Simulation summary

formula	symmetry	theory	result
Sc4InC2Pb	No. 187	DFT-PBEsol	cell volume 145.4 Å³; number of atoms in the cell 8
ordered PdSi0.25Ge0.75	No. 6	DFT-PBEsol	cell volume 124.1 Å³; number of atoms in the cell 8
fcc Ar	-	rVV10	cell volume 138.1 Å³; number of atoms in the cell 4
Cu7AgCd4	Amm2	PET-OMat-S (machine-learned potential)	cell volume (24 atoms) 370.6 Å³
GeSi3C3Sn	No. 156	DFT-PBEsol	cell volume 222.6 Å³; number of formula units Z 2; volume per atom 13.91 Å³
Ga3Sb3Te4Se2	No. 2	DFT-PBEsol	cell volume 321.2 Å³; number of formula units Z 1
CdHg2SeTe2	No. 44	Stillinger-Weber (force field)	cell volume (12 atoms) 380.8 Å³; volume per atom 31.74 Å³
VW3CN3	No. 187	DFT-PBEsol	cell volume (Z = 1) 77.72 Å³
NbSe2Br2	No. 12	r²SCAN+rVV10	cell volume 514.8 Å³; number of atoms in the cell 20; volume per atom 25.74 Å³
VC (vanadium carbide)	No. 71	DFT-PBEsol	cell volume 34.86 Å³; number of atoms in the cell 4
AlIrBr6 (aluminum iridium bromide)	No. 5	r²SCAN+rVV10	cell volume 423.8 Å³; number of atoms in the cell 16; volume per atom 26.49 Å³
ordered In0.25Al0.75As	No. 47	MACE-MPA-0 (machine-learned potential)	cell volume (8 atoms) 158.0 Å³
ZnAgCl3 (zinc silver chloride)	No. 162	DFT-r2SCAN	cell volume 225.0 Å³; number of atoms in the cell 10
Ag-Cu-Zn-Al compound AgCuZnAl	No. 216	DFT-PBEsol	cell volume (Z = 4) 225.3 Å³
LaAgSiS4	No. 40	r²SCAN+rVV10	cell volume 622.2 Å³; number of formula units Z 4
Ba2MgCu3P4	P-4m2	PET-OMAD-S (machine-learned potential)	cell volume 184.7 Å³; number of formula units Z 1
Na2LiCoH6 (sodium lithium cobalt hydride)	No. 164	DFT-PBEsol	cell volume (10 atoms) 103.2 Å³
LuSbO2	No. 12	r²SCAN+D3(BJ)-ATM	cell volume (8 atoms) 132.8 Å³
Ge4SiC3	P-6m2	rev-vdW-DF2	cell volume (Z = 1) 147.6 Å³; volume per atom 18.45 Å³
K2TiF4Cl2	No. 12	DFT (LDA)	cell volume (18 atoms) 310.4 Å³
MoN	P-6m2	DFT-r2SCAN	cell volume 139.9 Å³; number of formula units Z 7
Si2STe3	Cm	PET-OMAD-S+D3(BJ) (machine-learned potential)	cell volume 335.5 Å³; number of formula units Z 2; volume per atom 27.96 Å³
Mn3Al2Ge4O14	No. 150	PBE+U	cell volume (Z = 1) 266.1 Å³
Zr-W compound ZrW6	No. 69	MACE-MPA-0 (machine-learned potential)	cell volume (28 atoms) 470.4 Å³
L21 ZrPd2In	-	PET-OMAD-S (machine-learned potential)	cell volume (Z = 4) 278.6 Å³
Cd8SnSiGe2	I4/mmm	DFT-r2SCAN	cell volume (24 atoms) 571.6 Å³
GeSe	No. 156	r²SCAN+rVV10	cell volume 52.68 Å³; number of formula units Z 1
La2Sb (lanthanum antimonide)	No. 129	SevenNet-l3i5 (machine-learned potential)	cell volume 196.3 Å³; number of formula units Z 2
V3Ge (vanadium germanide)	No. 63	HISS+SOC	cell volume 208.5 Å³; number of atoms in the cell 16
W-Rh-Pt compound W3Rh2Pt	No. 123	r²SCAN+SOC	cell volume (6 atoms) 89.01 Å³
Ta-W-Mo compound Ta2WMo	No. 123	PET-OMAD-S (machine-learned potential)	cell volume 65.66 Å³; number of formula units Z 1
Co-Cu-Al compound Co2CuAl3	No. 65	DFT-PBEsol	cell volume 141.3 Å³; number of formula units Z 2